First-principles data

Crystal; Space group; System; Method; Remark; Result; expt.
AgTi2(PO4)3; R-3c; -; HSE06 hybrid DFT; -; "high-frequency dielectric constant ε_∞ 3.42; optical index n 1.85; birefringence 0.049; sub-bandgap reflectance 0.089; α_e 24.7 Å³ per formula unit"; -
rubidium lithium plutonium selenide Rb3LiPu2Se6; C2/m; -; r²SCAN+rVV10; -; "Rb 4p electron count per atom (filled states) 6.0; Rb 4p-band center vs. VBM (occupied states) -10.73 eV; Pu 6d electron count per atom (filled states) 2.4; Pu 5f electron count per atom (filled states) 5.1; Pu 5f-band center vs. VBM (occupied states) -1.26 eV; Se 4p electron count per atom (filled states) 4.7"; -
MnSb2Se4; C2/m; -; r²SCAN+rVV10; -; "average net Bader charge per Mn atom 1.17 e; average net Bader charge per Sb atom 1.02 e; average net Bader charge per Se atom -0.80 e"; -
a-In40O60 (at.%); -; vanadium substituting for In; HSE06 hybrid DFT; "this method failed its lab check; a learned potential made the glass"; site-to-site spread (1σ) of the (+2/+1) transition level above the valence band maximum 0.39 eV; -
Rh3RuO8; Immm; double counting: following, bands: r2scan, kelvin: 600; r²SCAN+DMFT at 600 K; -; "minimum of the magnetic-ion character at the VBM and at the CBM (DMFT, 0 if gapless or if the gap is set by a wide band) 0.00 %; quasi-particle weight from dynamical mean-field theory 0.00"; -
Ag-Au-Sn compound AgAu3Sn; C2/c; -; GGA-PBEsol; -; softest optical mode frequency at q = 0 (negative if unstable) 42.66 cm⁻¹; -
calcium mercury bromide CaHgBr2; R-3m; (11-20) facet, 10.4 Å film; PET-OMat-S (machine-learned potential); -; surface energy γ 0.17 J/m2; -
Hf-Zr-Cu compound HfZrCu; P4/nmm; -; GGA-PBEsol; doubtful; c-axis resistivity–mean free path product 24.32 10⁻¹⁶ Ω m²; -
NiIn8Se7; R3m; (10-14) surface, no spin; r²SCAN+rVV10; perhaps lowered by a distortion; surface energy γ 0.50 J/m2; -
C6H7FO3; P1; -; HSE06+BSE; -; "E_b (lowest direct exciton) 2.490 eV; refractive index at 589 nm including excitonic effects 1.653"; -
Y2CoCuC; P4/mmm; -; r2SCAN meta-GGA; -; "imaginary part of the dielectric constant due to interband transitions at 0.5 eV 53; imaginary part of the dielectric constant due to interband transitions at 0.75 eV 25; imaginary part of the dielectric constant due to interband transitions at 1 eV 20; imaginary part of the dielectric constant due to interband transitions at 1.25 eV 16; imaginary part of the dielectric constant due to interband transitions at 1.5 eV 17; imaginary part of the dielectric constant due to interband transitions at 2 eV 14"; -
MnCoGe; Ima2; -; r2SCAN meta-GGA; -; "saturation magnetization 1.31 T; spin polarization P at the Fermi energy -4 %"; MnCoGe (TiNiSi type, Pnma): saturation moment per atom 1.38 μB (approximate)